Simulation summary

According to MACE-MPA-0 (machine-learned potential), Ti3Cu4Sn2 [P-62m] has a unit-cell volume (9 atoms) of 146.5 Å³.
At the HSE06+D3 level, the Ga-Al-Bi compound GaAlBi2 [R3m] shows a unit-cell volume (hexagonal axes) of 366.0 Å³ and a number of formula units Z of 3.
At the r²SCAN level, CsTaV2O8 [P21/m] shows a unit-cell volume of 822.2 Å³ and a number of formula units Z of 4.
At the GGA-PBE level, BaCaSnS4 [Ama2] shows a unit-cell volume (Z = 4) of 794.4 Å³.
According to r²SCAN, Ti5C2S [C2/m] has a unit-cell volume (32 atoms) of 417.0 Å³.
At the LDA level, the Ta-Nb-Co-Ni compound TaNbCo5Ni [P4/mmm] shows a unit-cell volume of 90.30 Å³ and a number of atoms in the cell of 8.
At the GGA-PBE level, hexagonal CdTe shows a unit-cell volume (Z = 2) of 145.8 Å³ and a volume per atom of 36.46 Å³.
According to r2SCAN-L, the Mo-Pt compound MoPt2 [Fd-3m] has a unit-cell volume (24 atoms) of 390.8 Å³.
According to GGA-PBEsol, BaNiGa2 [R-3m] has a unit-cell volume (hexagonal axes, 12 atoms) of 263.2 Å³.
According to TM, SrTi2N3 (strontium titanium nitride) [Immm] has a unit-cell volume of 150.6 Å³, a number of atoms in the cell of 12 and a volume per atom of 12.55 Å³.
At the GGA-PBEsol level, the Ta-W-Co compound TaW6Co [P4/mmm] shows a unit-cell volume of 122.8 Å³ and a number of atoms in the cell of 8.
At the r²SCAN level, BaCuPSe4 [I-4] shows a unit-cell volume (14 atoms) of 419.6 Å³ and a volume per atom of 29.97 Å³.